DFT results

## HfVH4 in #166
DFT-LDA results
remark: doubtful
total magnetic moment: 0.34 μB per formula unit

## Ga3Po2Br5 in #1
r2SCAN+rVV10 results
total magnetic moment: 0.00 μB per formula unit

## TbP in #139
GGA-PBE results
total magnetic moment: 0.00 μB per formula unit

## VWS3Se in #156
MS-PBEl results
remark: another spin order may be lower
total magnetic moment: 0.96 μB per formula unit

## Li3AlP2 in #122
LAK results
total magnetic moment: 0.00 μB per formula unit

## VMo2TaSe8 in #156
DFT-LDA results
remark: another spin order may be lower
total magnetic moment: 0.78 μB per formula unit

## Hg3SbF6 in #162
r2SCAN+rVV10 results
total magnetic moment: 0.00 μB per formula unit

## TiTaO4 in #65
r²SCAN results
total magnetic moment: 0.83 μB per formula unit

## CuCoPtNi in #47
TPSS results
remark: another spin order may be lower
total magnetic moment: 3.04 μB per formula unit

## ScGaO3 in #161
GGA-PBE results
total magnetic moment: 0.00 μB per formula unit

## FeBrF in #8
r2SCAN+rVV10 results
total magnetic moment: 4.00 μB per formula unit

## As4O5Cl2 in P21/c
r2SCAN+rVV10 results
total magnetic moment: 0.00 μB per formula unit

## monoclinic CrCl3
HSEsol results
total magnetic moment: 3.0 μB per formula unit

## LiAlS2 in #19
r²SCAN results
total magnetic moment: 0.00 μB per formula unit

## EuZrSi2O7 in C2
r²SCAN results
remark: the magnetic order is undecided
total magnetic moment: 7.00 μB per formula unit

## Mg5Bi2Sb8 in #98
r2SCAN+rVV10 results
total magnetic moment: 0.00 μB per formula unit